DFT results

With DFT-r2SCAN, we obtain for AlGaCaS$_{4}$ (Cmcm) a band gap pressure coefficient of -17.2 meV/GPa, a computed band gap volume deformation potential of 1.03 eV, a computed volume deformation potential of the minimum direct band gap of 0.97 eV and a bulk modulus B of 59.7 GPa.
With r2SCAN+U+rVV10, we obtain for VNaK$_{2}$I$_{6}$ (R$\bar{3}$) an ab-plane effective electron mass of 5.3 mₑ and an electron effective mass m$_{e}$* along the c direction of 9.7 mₑ.
Calculations on YAlCO (P63mc) (at 600 K) with DFT-r2SCAN yield a median mean free path of heat-carrying phonons of 30 nm, a median velocity of the phonons responsible for heat conduction of 4.4 km/s and a median lifetime of the phonons responsible for heat conduction of 5.9 ps.
Calculations on PtAlGe (F-43m) with DFT-r2SCAN (remark: doubtful) yield an electronic DOS in a window of about ±0.4 eV centered on the Fermi energy of 0.382 states/eV per atom.
Calculations on ABW-type CoCsPO$_{4}$ (P2$_{1}$/c) with r2SCAN+U yield an electron effective mass m$_{e}$* along the b direction of 21 mₑ and a conduction-band effective mass along a of 34 mₑ.
Calculations on Mn$_{2}$Si (I4/mmm) with DFT-r2SCAN yield a Mn 3d electron count per atom (filled states) of 5.9, a normalized first moment of the occupied Mn 3d projected density of states about E$_{F}$ of -2.96 eV, a Si 3p electron count per atom (filled states) of 3.0 and a normalized first moment of the occupied Si 3p projected density of states about E$_{F}$ of -5.55 eV.
Calculations on Ir$_{2}$NiCo (C2/m) with DFT-r2SCAN yield a minimum Ni–Ir interatomic distance of 2.58 angstrom and a minimum Co–Ir interatomic distance of 2.59 angstrom.
Calculations on MnCu$_{3}$CsSe$_{4}$ (P2$_{1}$/m) with DFT-r2SCAN yield a bulk resistivity times mean free path along the axis where the product is largest of 210 ×10⁻¹⁶ Ω m² and a transport spin polarization P$_{t}$ of 99 %.